Simulation summary

| crystal | symmetry | theory | result |
|---|---|---|---|
| TaBP2O9 | P2/c | DFT (r2SCAN) | unit cell volume (26 atoms) 300.8 Å³ |
| MgSO4 | Cmcm | r²SCAN+rVV10 | unit cell volume 258.5 Å³; number of atoms in the cell 24 |
| Mo3As5 | P-6m2 | r²SCAN+rVV10 | unit cell volume (Z = 1) 141.7 Å³ |
| Al3In2As5 | Imm2 | DFT (r2SCAN) | unit cell volume 498.3 Å³; number of formula units Z 2 |
| CdZn4Te5 | I-4 | DFT (r2SCAN) | unit cell volume 595.6 Å³; number of atoms in the cell 20 |
| ZnCd3TeSe3 | R3m | PET-OMat-S (machine-learned potential) | unit cell volume (hexagonal axes) 714.1 Å³; number of formula units Z 3 |
| Pt2NiCu5 | C2/m | EAM (force field) | unit cell volume 191.5 Å³; number of atoms in the cell 16 |
| Ga2Al2P3As | Cm | GFN1-xTB (tight binding) | unit cell volume 352.3 Å³; number of formula units Z 2 |